First-principles data

| Compound | Space group | Method | Remark | Result |
|---|---|---|---|---|
| Na2Si2O5 | P21 | DFT (r2SCAN) | without LO-TO splitting | ω_max(Γ) 1144 cm^-1 |
| C7H7ClCoN2O4 | C2/c | r2SCAN+rVV10 | - | phonon free energy at 50 K 187 meV atom⁻¹; phonon free energy at 100 K 185 meV atom⁻¹; phonon free energy at 200 K 179 meV atom⁻¹; phonon free energy at 298 K 169 meV atom⁻¹; phonon free energy at 600 K 116 meV atom⁻¹; phonon free energy at 1000 K 7 meV atom⁻¹ |
| rhombohedral Ag6NiF12 | R-3 | hybrid DFT (HSE06) | - | theoretical energy gap 0.00 eV |
| orthorhombic FeNi2B | Pnma | DFT (r2SCAN) | - | net spin moment 0.82 Bohr magnetons per atom |